First-principles data

| Compound | Space group | System | Method | Result |
|---|---|---|---|---|
| Ba(NO3)Cl | Pnma | S substitutional on Cl (SCl) | HSE06 | trap level Et − Ev (0/-) 2.77 eV; trap depth Ec − Et (0/-) 2.13 eV |
| RbAgO2 | Pmmm | - | HSE06 | lowest zone-centre optic mode frequency (negative when imaginary) 61.83 cm-1 |